Simulation summary

| Compound | Space group | Functional | Remark | E_form [eV atom⁻¹] |
|---|---|---|---|---|
| NiCu2Fe5 | No. 166 | DFT-r2SCAN | doubtful: it includes the strain energy of another functional's geometry | 0.15 |
| Ni2Pd | Fd-3m | DFT-r2SCAN | - | 0.07 |
| ordered HgTe0.5S0.5 | No. 156 | r²SCAN+rVV10 | - | -0.13 |
| InSc5N6 | No. 10 | MACE-MPA-0 (machine-learned potential) | - | -1.59 |
| Cd5S3SeTe | R3m | PET-OMat-S (machine-learned potential) | - | -0.58 |
| C9H27Ge4 | No. 148 | r²SCAN+rVV10 | - | -0.14 |
| CdLi2SiS2Te2 | No. 5 | DFT (LDA) | doubtful: it includes the strain energy of another functional's geometry | -0.76 |
| Pb2NaYS4 | No. 10 | DFT-HSE06 | - | -1.24 |